Computed values

compound & symmetry & system & method & remark & result \\
\hline
cubic GaSb(110)/chalcopyrite AgGaTe2(110) interface & - & - & r²SCAN+rVV10 with dielectric-dependent hybrid r²SCAN band edges & not checked against measurements & valence offset (film less substrate) 0.54 eV; conduction offset (film less substrate) -0.04 eV \\
alpha-sodium tetrathiophosphate & - & - & revPBE+D3 & the highest of several in any direction & LO phonon at Γ 554 cm⁻¹ \\
CaBi2O4 & C2/c, monoclinic & mobile holes (h⁺) & r²SCAN with spin–orbit coupling & The holes are so heavy that they may hop rather than move in bands, which the calculation assumes & highest power factor over relaxation time (300 K) 3.7 ×10¹⁰ W/(m K² s); highest power factor over relaxation time (600 K) 4.2 ×10¹⁰ W/(m K² s); highest power factor over relaxation time (900 K) 4.5 ×10¹⁰ W/(m K² s) \\
CoSn(PO4)2 & P2_1/m, monoclinic & - & r²SCAN+U & - & net magnetic moment 0.00 μB per atom \\